Computed values

HSE12s run on chalcopyrite-type ZnGeP₂ finished: volume of the unit cell = 322.0 Å³, number of atoms in the cell = 16, volume per atom = 20.13 Å³
r²SCAN run on Pd₆GaSn (P4/mmm, No. 123) finished: volume of the unit cell = 122.8 Å³, number of formula units Z = 1
r²SCAN run on Rb2NaPbAs2 (Ibam) finished: volume of the unit cell = 799.4 Å³, number of atoms in the cell = 24, volume per atom = 33.31 Å³
r²SCAN run on Y₅Ni₂Br₂ (I4/mcm, No. 140) finished: volume of the unit cell = 969.5 Å³, number of formula units Z = 4